With r2SCAN with HSE06 band edges, we obtain for the Hf3Rh5/O-terminated diamond(111) contact (remark: this method failed its lab check) an electron barrier height of 4.05 eV and a hole barrier height of 1.24 eV.